Calculated properties

According to r²SCAN+rVV10, rhombohedral lithium yttrium selenide LiYSe2 [R-3m] has a mean electron mass of 0.43 m_e.

At the LAK level, InAl2As3 [P3m1] shows a mean electron mass of 0.11 m_e.

At the DFT (PBEsol) level, cubic sodium lithium selenide Na7LiSe4 [P-43m] shows a mean electron mass of 0.23 m_e.

At the r2SCAN meta-GGA level, HgZnS2 [P3m1] shows a mean electron mass of 0.11 m_e.

According to GFN1-xTB (tight binding), 6H-SiC ((0001) biaxial strain, ε = -1.6%) has a mean electron mass of 0.61 m_e. As measured, unstrained SiC (6H, P63mc) has an electron mass of 0.69 m_e.

According to DFT-LDA, orthorhombic magnesium selenide MgSe [Cmc21] has a mean electron mass of 0.18 m_e.

According to r2SCAN meta-GGA, KYTe2 [R-3m] has a mean electron mass of 0.47 m_e.

At the LAK level, zinc-blende ZnS [F-43m] shows a mean electron mass of 0.21 m_e. Measurements on it find an electron mass of 0.34 m_e (zincblende, average mass at zone centre).

At the WC level, w-BN [P63mc] (+0.75% shear strain between [11-20] and [0001]) shows a mean electron mass of 0.41 m_e.

According to DFT-LDA, zinc-blende BP [F-43m] (+2.4% uniaxial deformation along [001], cell otherwise fixed) has a mean electron mass of 0.31 m_e. When unstrained BP (zincblende, F-43m) is measured, the electron mass is 0.67 m_e (300 K).

According to DFT-LDA, 3R-CuGaO2 has a mean electron mass of 0.47 m_e.

At the DFT-LDA level, monoclinic copper aluminum gallium oxide Cu3AlGa2O6 [C2/m] shows a mean electron mass of 0.57 m_e.

According to WC, rock-salt LiF (at 3 gigapascals) has a mean electron mass of 0.89 m_e.

According to DFT (PBEsol), ZnSnAsP [Cc] has a mean electron mass of 0.03 m_e.

At the WC level, trigonal scandium indium aluminum nitride ScInAlN3 [P3m1] shows a mean electron mass of 0.53 m_e.

At the WC level, LiYTe2 [R-3m] shows a mean electron mass of 0.36 m_e.

At the DFT (PBE) level, cubic BAs [F-43m] shows a mean electron mass of 0.30 m_e.

At the r2SCAN meta-GGA level, Mn3Sb2 [P42/nmc] shows a mean electron mass of 1.55 m_e.

According to SCAN, cubic Be4SeS3 [P-43m] has a mean electron mass of 0.34 m_e.

According to r2SCAN meta-GGA, B1 NaBr has a mean electron mass of 0.32 m_e.

At the optB88-vdW level, Ba3SrO4 [Pm-3m] (+4.5% uniaxial strain along [001]) shows a mean electron mass of 0.50 m_e.

According to r²SCAN+rVV10, B1 CaS (ε_[001] = +2%, uniaxial) (remark: doubtful) has a mean electron mass of 0.42 m_e.

At the DFT (PBEsol) level, cubic beryllium molybdenum oxide BeMoO4 [F-43m] shows a mean electron mass of 4.02 m_e.

According to mBJ, anti-CdCl2-type Cs2O (at 1.5 gigapascals) (remark: doubtful) has a mean electron mass of 0.45 m_e.